{"formula": "Hf2CSb", "sg": "R-3m", "xc": "r2SCAN meta-GGA", "volume of the unit cell (hexagonal axes) [Å³]": 211.2, "number of formula units Z": 3}
{"formula": "tetragonal Co1 Ga1 Ru1 Ta1", "sg": "P4/nmm", "xc": "MACE-MPA-0 (machine-learned potential)", "volume of the unit cell [Å³]": 111.8, "number of formula units Z": 2, "volume per atom [Å³]": 13.98}
{"formula": "rhombohedral Au2 Sb1 Sn1", "sg": "R-3m", "xc": "HSE06 hybrid DFT", "volume of the unit cell (hexagonal axes) [Å³]": 277.1, "number of atoms in the cell": 12}
{"formula": "BaPbCl4", "sg": "Pmc21", "xc": "r2SCAN meta-GGA", "volume of the unit cell (12 atoms) [Å³]": 339.1}